First-principles data

MnGaGe (P4/nmm) by LDA -> volume of the unit cell 84.46 Å³, number of atoms in the cell 6, volume per atom 14.08 Å³
Sr<sub>2</sub>MnReO<sub>6</sub> (Fm-3m) by PET-OMat-S (machine-learned potential) -> volume of the unit cell (40 atoms) 531.4 Å³
ScCdSn (Cmcm) by r²SCAN -> volume of the unit cell 268.8 Å³, number of formula units Z 4
NbW<sub>2</sub>Al<sub>6</sub> (C222) by PET-MAD-S 1.6 (machine-learned potential) -> volume of the unit cell (Z = 2) 280.7 Å³
Pb4SSe2Te (R3m) by PBE0 -> volume of the unit cell (hexagonal axes) 717.3 Å³, number of formula units Z 3
ScIn2S4 (Imma) by SevenNet-l3i5 (machine-learned potential) -> volume of the unit cell 678.1 Å³, number of formula units Z 4
NaBiNb<sub>2</sub>O<sub>6</sub> (P4mm) by GGA-PBE -> volume of the unit cell (10 atoms) 134.0 Å³
Mo2Si2O7 (C2/m) by r2SCANh -> volume of the unit cell (Z = 2) 255.4 Å³
V2CN (P-6m2) by vdW-DF2 -> volume of the unit cell 44.24 Å³, number of formula units Z 1
V<sub>3</sub>SiO (Cmcm) by HSE06 -> volume of the unit cell (20 atoms) 222.0 Å³, volume per atom 11.10 Å³
ScAsTe (P4/nmm) by GGA-PBEsol -> volume of the unit cell 128.1 Å³, number of formula units Z 2
B1 table salt by B3LYP -> volume of the unit cell 184.8 Å³, number of atoms in the cell 8